r2SCAN+rVV10 run on film of tetragonal Dy₂O₂Te (101) on trigonal MgI₂ (0001) finished: work of separation = 0.32 J/m², shortest distance across = 3.28 Å, interface dipole = 0.07 eV
r²SCAN run on tetragonal PtNi₂Co₃ (P4/mmm) finished: density of states within about 0.2 eV of the Fermi level = 0.793 states/eV per atom, spin polarisation near the Fermi level = -62.05 %, largest spin moment on one atom = 2.041 μB
HSE06 run on tetragonal TcZn₃In₈Sn₄Sb₁₆ (P4̄m2) finished: calculated band gap = 0.00 eV
r²SCAN run on monoclinic Sr₂Ag₃In (Cm) finished: density = 6.384 g/cm³, mean distance to the nearest neighbour = 3.001 Å, lattice constant a = 11.15 Å, lattice constant b = 4.919 Å, lattice constant c = 7.874 Å, β of the conventional cell = 132.3 °
r²SCAN run on cubic Pr₃Sb₅O₁₂ (I4̄3m) (remark: 4f levels left out) finished: energy above hull = 0.0 meV/atom, density = 5.92 g/cm³, formation energy with spin-orbit coupling = -2.312 eV/atom
B3PW91 run on trigonal In₂GaAl₃P₆ (P3m1), Pb_In (site 1 of 2), substituted fraction x = 1/6 finished: calculated gap between filled and empty levels = 0.000 eV
HSE06 run on tetragonal BiFeTaO₆ (P4₂nm) finished: calculated band gap = 0.57 eV
r²SCAN run on hexagonal CrNiP (P6̄2m) finished: reflectance (450 nm) = 43 %, reflectance (550 nm) = 48 %, reflectance (633 nm) = 49 %, reflectance (650 nm) = 49 %
r2SCAN+rVV10 run on triclinic C₂₀H₃₁N₈O₁₁V₃Zn₂ (P1) finished: energy above hull = 135 meV/atom, cohesive energy = 4.76 eV/atom, density = 1.98 g/cm³
r2SCAN+U and PBEsol+U run on cubic V₄SiSe₄S₄ (F4̄3m) finished: strongest infrared line = 382 cm-1, strongest infrared line's intensity = 462 km/mol, total infrared intensity = 2212 km/mol, highest polar longitudinal frequency = 420 cm-1
r²SCAN run on monoclinic CuSc₃O₅ (C2/m) finished: calculated least direct gap = 2.37 eV
HSE06 run on monoclinic titanium pyroarsenate (C2/c), Mo_As finished: transition level above valence band (+1/0) = 3.71 eV, transition level below conduction band (+1/0) = 0.87 eV, transition level above valence band (-2/-3) = 4.45 eV, transition level below conduction band (-2/-3) = 0.13 eV
r²SCAN run on tetragonal La₂Pd₄GaSi₃(001) (P4̄m2), La termination above Si and, on the other side, Pd termination above GaSi finished: mean surface energy = 1.55 J/m², mean tensile surface stress averaged over directions = 0.7 N/m
r²SCAN run on monoclinic Cu₅V₂O₁₀ (P2₁/c) finished: magnetisation = 0.059 T
r²SCAN run on monoclinic RbNpO₄ (P2₁/c) finished: mean Bader charge (Rb) = 0.90 e, mean Bader charge (Np) = 2.95 e, mean Bader charge (O) = -0.96 e
r²SCAN run on monoclinic Na₂ZnGe₂S₆ (Cc), 300 K finished: lattice thermal conductivity within one 100 nm grain (a) = 0.51 W/(m K), lattice thermal conductivity within one 100 nm grain (b) = 0.66 W/(m K), lattice thermal conductivity within one 100 nm grain (c) = 0.60 W/(m K)
r²SCAN run on tetragonal CaMgSn (P4/nmm), 600 K finished: lattice thermal conductivity = 2.1 W/(m K), isotopically pure lattice thermal conductivity = 2.2 W/(m K), lattice thermal conductivity in 100 nm grains = 1.7 W/(m K), lattice thermal diffusivity = 1.4 mm²/s, isochoric heat capacity = 1.49 MJ/(m³ K), heat capacity weighted anharmonic linewidth percent of frequency = 2.9
r2SCAN and r2SCAN+rVV10 run on monoclinic Ag₂Ga₂Te₃S (C2) finished: highest polar longitudinal frequency = 343 cm-1
r2SCAN+rVV10 run on monoclinic C₂₈H₂₀CoN₈O₁₂ (C2) finished: net moment = 0.04 μB/atom
r2SCAN+rVV10 run on rhombohedral K₄PaPu₃S₈ (R3̄m) finished: calculated band gap with spin-orbit coupling = 0.00 eV
r²SCAN run on Sr2PdPt3Si4 (P-4m2) finished: bulk modulus = 122 GPa
r²SCAN run on orthorhombic CaZnGeO₄ (Cmcm) finished: hole mass (along a) = 1.3 m_e, hole mass (along c) = 4.0 m_e
HSE06 run on La3InS6 (P21212) finished: calculated band gap = 1.82 eV
AM05 run on triclinic PbHfSe₃ (P1̄) finished: mean electron mass = 0.28 m_e